## CuLi2As (P6_3/mmc, #194)
r2SCAN results
volume: 14.8 Å³ per atom